Simulation summary

DFT (r2SCAN) gives Zr5Nb2 [I4/mmm] a D(EF) of 1.44 per eV per atom.